First-principles data

Q: What does HSE06 + spin-orbit coupling give for InScSe$_2$ (R3m)?
A: The undoped Seebeck coefficient at 300 K in the density-of-states scattering model is 571 uV/K, the undoped Seebeck coefficient at 600 K in the density-of-states scattering model is 317 uV/K and the undoped Seebeck coefficient at 900 K in the density-of-states scattering model is 228 uV/K.

Task: estimate the HSE06 + spin-orbit coupling result for free holes in Ge$_7$Si$_9$ (Pm).
Answer: (S²σ/τ)_max at T = 300 K subject to abs(S) ≥ 100 μV/K 7.8 ×10¹⁰ W/(m K² s)

Task: estimate the r²SCAN result for Ga$_2$InIr$_2$ (I4/mmm).
Answer: plasma energy ħω_p 4.16 eV, √⟨v_F²⟩ 7.35 ×10⁵ m/s, bulk resistivity × electron mean free path 21.5 ×10⁻¹⁶ Ω m², minimum plasma energy ħω_p 2.04 eV, largest intraband plasma frequency 4.89 eV and resistivity × MFP along the best axis 15.8 ×10⁻¹⁶ Ω m²

Task: estimate the r²SCAN result for the InNa$_2$ (0 0 1) surface (C222$_1$) (terminated by half a layer of Na, with Na, Na and In beneath).
Answer: WF 2.54 eV

Q: What does r2SCAN+rVV10 give for In$_2$Se$_3$ (R$\bar{3}$c)?
A: The lightness in the CIE L*a*b* color space is 67, the a* (CIELAB colour) is -3, the CIELAB b* is -5 and the metric chroma C*$_{ab}$ is 6.

Task: estimate the r2SCAN with HSE06 band edges result for Mg on the La site in LaSb$_3$O$_9$ (Cmcm) (remark: further charges may be stable).
Answer: number of unpaired spins in charge state 0 1 and number of unpaired spins in charge state -1 0.00

Task: estimate the r²SCAN result for Y$_3$BC$_3$ (Cmcm).
Answer: ΔH$_f$ -0.58 eV/atom

Q: What does r²SCAN give for Sn$_4$Ga$_2$In (Cmmm)?
A: The mean atoms-in-molecules (AIM) basin volume for In is 27.1 Å3, the mean atoms-in-molecules (AIM) basin volume for Ga is 20.3 Å3 and the mean atoms-in-molecules (AIM) basin volume for Sn is 27.5 Å3.

Q: What does r²SCAN give for In$_4$HfMg$_3$ (I4/mmm)?
A: The plasma energy ħω_p is 4.86 eV, the √⟨v_F²⟩ is 6.98 ×10⁵ m/s, the bulk resistivity × electron mean free path is 16.2 ×10⁻¹⁶ Ω m², the minimum plasma energy ħω_p is 4.70 eV, the largest intraband plasma frequency is 5.16 eV and the resistivity × MFP along the best axis is 13.6 ×10⁻¹⁶ Ω m².

Task: estimate the r²SCAN result for In$_3$Ag$_4$Mg$_2$ (R$\bar{3}$m).
Answer: ρ × λ (worst axis) 17.0 ×10⁻¹⁶ Ω m²

Task: estimate the r²SCAN result for Ni$_2$Mg$_2$Ca$_5$ (Cmce).
Answer: volume-normalized absorption cross section of a small nanosphere in water (400–700 nm) 31 μm²/μm³ and volume-normalized absorption cross section of a small nanosphere in water (700–1350 nm) 6.2 μm²/μm³

Q: What does r²SCAN give for MoWTa$_{14}$ (P4/mmm) (remark: metallic, and in good metals electrons carry most of the heat)?
A: The B/G ratio is 3.20, the P-wave velocity V$_P$ is 4.27 km/s, the v$_t$ is 2.01 km/s, the average sound velocity is 2.26 km/s, the θ$_{Debye}$ is 258 K and the lower limit of lattice thermal conductivity is 0.68 W m⁻¹ K⁻¹.